Task: estimate the PBE result for SnGe2SiO8 (P2).
Answer: conventional cell volume (12 atoms) 120.0 Å³